[PET-MAD-S 1.6 (machine-learned potential)] Ga2AlSb3 [No. 156]: conventional cell volume = 174.7 Å³, number of formula units Z = 1
[EAM (force field)] TaCoNi2 [Pmmn]: conventional cell volume = 96.48 Å³, number of atoms in the cell = 8, volume per atom = 12.06 Å³
[optB86b-vdW] Sb2Se [No. 164]: conventional cell volume = 259.7 Å³, number of formula units Z = 3
[r2SCAN+rVV10] Ti2BiSb3 [No. 42]: conventional cell volume = 529.1 Å³, number of atoms in the cell = 24, volume per atom = 22.05 Å³